First-principles data

formula; symmetry; theory; remark; magnetic moment per atom [μ_B/atom]
praseodymium oxide iodide; P4/nmm; optB86b-vdW; 4f moments left out; 0.0
AgCu2CrCl6; R-3; DFT-PBE; -; 0.3
GdU2SbO4; P4/mmm; DFT (r2SCAN); -; 0.0
BiTeF; P3m1; r2SCAN+D4; -; 0.0
BaIn3Sn; I4mm; DFT (r2SCAN); -; 0.0
magnesium ditantalate; Cmmm; DFT (r2SCAN); -; 0.0
LuAuBi; Pnma; DFT (r2SCAN); -; 0.0
KFeNiAs2; P4/nmm; DFT (r2SCAN); -; 0.0
CuInP2Se6; P-31c; r2SCAN+rVV10; -; 0.0
RbLi2NbS4; I-42m; DFT (r2SCAN); -; 0.0
sodium hexafluorozirconate(IV); Fddd; DFT (r2SCAN); -; 0.0
ScSiSe3; R-3; r2SCAN+rVV10; -; 0.0
LiTeO3; R3; DFT (r2SCAN); -; 0.0
Ce2RhPt4Si3; P4/nmm; DFT (r2SCAN); the magnetic order is undecided; 0.1
TiNb3O6; R-3; DFT (r2SCAN); -; 0.0
CaAuGe; P63/mmc; DFT (r2SCAN); -; 0.2